FeSeS in P2_1/c; HSE06; theoretical least direct gap 2.37 eV; theoretical band gap with spin-orbit coupling 1.85 eV
CsCeF5 in P21/c; r2SCAN; electron density of states mass 29 m_e; effective density of conduction states at 300 K 3.9e+21 per cm³; distance to the next conduction band 0.00 eV; hole mass 10 m_e; hole density of states mass 9.5 m_e; effective density of valence states at 300 K 7.3e+20 per cm³
Ba2Sc2Ge2O in I4/mmm; r2SCAN+rVV10; mean Bader basin volume (Ba) 30.0 Å³; mean Bader basin volume (Sc) 11.4 Å³; mean Bader basin volume (Ge) 37.4 Å³; mean Bader basin volume (O) 13.7 Å³
NbMnNi2 in I4/mmm; PBEsol; lowest optical phonon at the zone centre (negative if imaginary) 195.9 cm⁻¹
Pb6MoO6(BO3)2 in Cmcm; HSE06; theoretical band gap 3.00 eV
Bi4V2O11 in Cm; r2SCAN; formation energy -1.87 eV per atom
Ti3VC2 in Imma; r2SCAN; log moment slope with log volume 9.95; hydrostatic bulk modulus 198 GPa
LiLa2ThS5 in Cmc2_1; r2SCAN; field gradient Vzz (Li) 0.14 ×10²¹ V/m²; field gradient's asymmetry (Li) 0.07; quadrupole coupling size (Li) 0.133 MHz; highest NQR line (Li) 0.067 MHz; field gradient Vzz (Th) 9.67 ×10²¹ V/m²; field gradient's asymmetry (Th) 0.84
Sr2BN2F in Pnma; r2SCAN; bulk over shear modulus 3.26; longitudinal sound speed 5.10 km/s; transverse sound speed 2.38 km/s; mean sound speed 2.68 km/s; Debye temperature 314 K; minimum lattice thermal conductivity 0.85 W/(m K)
MnNi in P4/mmm; PBEsol (remark: in its own antiferromagnetic order); magnetic moment 0.00 μB per atom
R3c Ag3AsSe3(11-20) on P63mc CdBr2(0001) [4H polytype]; r2SCAN+rVV10 with HSE06 band edges; valence offset (film less substrate) 2.85 eV; conduction offset (film less substrate) 0.305 eV
NaFeF3 in Cmcm; r2SCAN+U; bulk modulus 68 GPa